{"compound": "Ce2B3C5", "space_group": "Amm2", "method": "r2SCAN meta-GGA", "net magnetization [μB per atom]": 0.0}
{"compound": "Rb2KCu3P2", "space_group": "R-3m", "method": "r2SCAN meta-GGA", "net magnetization [μB per atom]": 0.0}
{"compound": "SrSi2", "space_group": "P4332", "method": "r2SCAN meta-GGA", "net magnetization [μB per atom]": 0.0}
{"compound": "YCdSbTe", "space_group": "P3m1", "method": "HSE06 hybrid DFT", "net magnetization [μB per atom]": 0.0}
{"compound": "NaZn2InTe4", "space_group": "I-42m", "method": "r2SCAN+rVV10", "net magnetization [μB per atom]": 0.0}
{"compound": "Ba2NiIrO6", "space_group": "Fm-3m", "method": "r2SCAN+U", "net magnetization [μB per atom]": 0.5}
{"compound": "Ba2W3As3", "space_group": "P-6m2", "method": "r2SCAN+rVV10", "net magnetization [μB per atom]": 0.0}
{"compound": "Pt4Se3Cl2", "space_group": "Pmmm", "method": "r2SCAN+rVV10", "net magnetization [μB per atom]": 0.0}
{"compound": "KPt5(CN)11", "space_group": "C2", "method": "r2SCAN meta-GGA", "net magnetization [μB per atom]": 0.0}
{"compound": "CaBe2N2", "space_group": "Fddd", "method": "DFT (PBE)", "net magnetization [μB per atom]": 0.0}
{"compound": "NaPt", "space_group": "P63/mmc", "method": "r2SCAN+rVV10", "net magnetization [μB per atom]": 0.0}
{"compound": "Mg4Mn2As2Te3", "space_group": "R-3m", "method": "r2SCAN+rVV10", "net magnetization [μB per atom]": 0.0}
{"compound": "CuIn2Se4", "space_group": "I-4", "method": "r2SCAN+rVV10", "net magnetization [μB per atom]": 0.0}
{"compound": "NaPtH3", "space_group": "Pm-3m", "method": "r2SCAN meta-GGA", "net magnetization [μB per atom]": 0.0}
{"compound": "Tl2CO3", "space_group": "C2/m", "method": "r2SCAN+rVV10", "net magnetization [μB per atom]": 0.0}
{"compound": "BaCu2As2", "space_group": "I4/mmm", "method": "DFT (PBEsol)", "net magnetization [μB per atom]": 0.0}
{"compound": "GaBr", "space_group": "Pnma", "method": "r2SCAN+rVV10", "net magnetization [μB per atom]": 0.0}
{"compound": "distorted rutile CrF2", "method": "DFT (PBE)", "net magnetization [μB per atom]": 0.0}
{"compound": "Mn12Zn3InC4", "space_group": "Im-3m", "method": "DFT (PBE)", "net magnetization [μB per atom]": 1.4}
{"compound": "LiH2PO2", "space_group": "C2/m", "method": "rev-vdW-DF2", "net magnetization [μB per atom]": 0.0}
{"compound": "Sr2FeMoO6", "space_group": "P4/mmm", "method": "r2SCAN meta-GGA", "net magnetization [μB per atom]": 0.0, "experiment": "Sr2FeMoO6 (double perovskite, I4/m): saturation moment per atom = 0.39 μB (highly B-site ordered sample, highest value obtained)"}
{"compound": "Tl2ThSnTe4", "space_group": "P2/c", "method": "r2SCAN+rVV10", "net magnetization [μB per atom]": 0.0}
{"compound": "CsCrZrF7", "space_group": "Amm2", "method": "r2SCAN+U", "net magnetization [μB per atom]": 0.0}
{"compound": "MgGa2S4", "space_group": "I-4", "method": "r2SCAN meta-GGA", "net magnetization [μB per atom]": 0.0}
{"compound": "ZrTiNi2P2", "space_group": "P21/m", "method": "r2SCAN meta-GGA", "net magnetization [μB per atom]": 0.0}
{"compound": "FeOCl", "space_group": "Pmmn", "system": "atomically thin sheet, 3L", "method": "rVV10", "remark": "not the ground state", "net magnetization [μB per atom]": 1.3}
{"compound": "cubic perovskite BaMoO3", "space_group": "Pm-3m", "method": "r2SCAN meta-GGA", "net magnetization [μB per atom]": 0.0}
{"compound": "TaW2B4", "space_group": "Immm", "method": "r2SCAN meta-GGA", "net magnetization [μB per atom]": 0.0}
{"compound": "BaHPO3", "space_group": "R3m", "method": "r2SCAN+rVV10", "net magnetization [μB per atom]": 0.0}
{"compound": "K2NiPdF6", "space_group": "R32", "method": "r2SCAN+U", "net magnetization [μB per atom]": 0.0}
{"compound": "Cs2TiCl4", "space_group": "Cmcm", "method": "r2SCAN meta-GGA", "net magnetization [μB per atom]": 0.0}
{"compound": "NaTaSeF4", "space_group": "Cc", "method": "r2SCAN+rVV10", "net magnetization [μB per atom]": 0.0}